Simulation summary

PBEsol gives Si2CO6 (space group C2) a unit cell volume (Z = 2) of 186.5 Å³. r²SCAN+U predicts that triclinic Mn2WO5 (space group No. 2) has a unit cell volume (Z = 2) of 230.1 Å³. r²SCAN+rVV10 predicts that tetragonal Be11SiB2C4 (space group No. 115) has a unit cell volume (Z = 1) of 131.9 Å³. r²SCAN+U predicts that tetragonal Na2Li3Mn3O8 (space group No. 81) has a unit cell volume of 170.2 Å³, a number of formula units Z of 1 and a volume per atom of 10.64 Å³. r²SCAN+rVV10 gives rhombohedral Y3CBr3 (space group No. 148) a unit cell volume (hexagonal axes, Z = 6) of 1077 Å³. r2SCAN gives Zr2PS (space group R3m) a unit cell volume (hexagonal axes) of 221.2 Å³ and a number of formula units Z of 3. RPBE gives LiZn (space group Pm-3m) a unit cell volume (Z = 1) of 30.42 Å³. MACE-MPA-0 (machine-learned potential) gives monoclinic ordered CdS0.4Se0.2Te0.4 (space group No. 8) a unit cell volume of 617.4 Å³, a number of atoms in the cell of 20 and a volume per atom of 30.87 Å³.